Calculated properties

| formula | symmetry | theory | conventional cell volume [Å³] | number of atoms in the cell | volume per atom [Å³] |
|---|---|---|---|---|---|
| KAuBr2 | P6_3/mmc, #194 | HSE06 | 368.4 | 8 | 46.05 |